First-principles data

| Compound | Space group | Method | Remark | Result |
|---|---|---|---|---|
| LiCr3O8 | Pnnm | PET-OMat-S (machine-learned potential) | not the ground state | volume of the conventional unit cell (24 atoms) 299.5 Å³; volume per atom 12.48 Å³ |
| ZrNF (zirconium nitride fluoride) | P2₁/c, #14 | r²SCAN | - | volume of the conventional unit cell 152.0 Å³; number of formula units Z 4 |
| ordered Hf₀.₅Zr₀.₅NbSi | I4mm, #107 | PBEsol | - | volume of the conventional unit cell (12 atoms) 209.9 Å³; volume per atom 17.49 Å³ |
| Gd₂Rh₆BC | Fm-3m, #225 | PBEsol | - | volume of the conventional unit cell 571.3 Å³; number of atoms in the cell 40 |
| Ni₂Pt₃Ge | Cmmm, #65 | r²SCAN | - | volume of the conventional unit cell (Z = 4) 329.5 Å³ |
| Ca₄BiTe₂Cl | I4/mmm, #139 | PET-OMAD-S (machine-learned potential) | - | volume of the conventional unit cell 487.4 Å³; number of atoms in the cell 16; volume per atom 30.46 Å³ |
| In₃Ga₂AlAs₆ | P3m1, #156 | PET-MAD-S 1.6 (machine-learned potential) | - | volume of the conventional unit cell 307.5 Å³; number of formula units Z 1 |
| Sc₅Pd₄Pt₅ZnSn₄ | Imm2, #44 | r²SCAN | - | volume of the conventional unit cell (38 atoms) 679.1 Å³ |
| Ba₂IrZnN | P4/mmm, #123 | HISS | - | volume of the conventional unit cell 126.3 Å³; number of atoms in the cell 5 |
| Ti6IrPd | I4/mmm | r²SCAN+SOC | - | volume of the conventional unit cell (16 atoms) 255.9 Å³; volume per atom 15.99 Å³ |
| NaAu₅ | P6/mmm, #191 | PET-OMAD-S (machine-learned potential) | - | volume of the conventional unit cell 119.5 Å³; number of atoms in the cell 6; volume per atom 19.92 Å³ |
| PbMg₂SeTe₂ | Imm2, #44 | BLYP+D3 | - | volume of the conventional unit cell 424.6 Å³; number of formula units Z 2; volume per atom 35.38 Å³ |